- rhombohedral NaCu₃S₂ (space group R-3m): r2SCAN cell volume V (hexagonal axes, Z = 3) 293.6 Å³
- orthorhombic Cd₃ZnTeS₃ (space group Pmm2): PBEsol unit cell volume (8 atoms) 203.0 Å³